Formula; Symmetry; Method; Result
CuCd2(AsO4)2; P-1, No. 2; DFT (r2SCAN); "energy above hull (E_hull) 0.0 meV atom⁻¹; cohesion energy 3.98 eV/atom; mass density 5.30 g/cm^3"
TiNb2V; P4/mmm, No. 123; DFT (r2SCAN); "Ti 3d orbital occupancy per atom 2.8; normalized first moment of the occupied Ti 3d projected density of states about EF -1.31 eV; Nb 4d orbital occupancy per atom 4.4; normalized first moment of the occupied Nb 4d projected density of states about EF -1.80 eV; V 3d orbital occupancy per atom 3.8; normalized first moment of the occupied V 3d projected density of states about EF -1.64 eV"
V2Ru3; I4/mmm, No. 139; hybrid DFT (HSE06); theoretical VBM–CBM gap 0.0 eV
Ag3SbS4; I-42m, No. 121; HSE06 + spin-orbit coupling; "Seebeck coefficient S (undoped, DOS scattering, 600 K) -958 μV/K; Seebeck coefficient S (undoped, DOS scattering, 900 K) -622 μV/K"